DFT results

## Rh₂AlSi₂ (space group C2/m, No. 12)
PBEsol results
volume of the conventional unit cell (Z = 2): 143.3 Å³
volume per atom: 14.33 Å³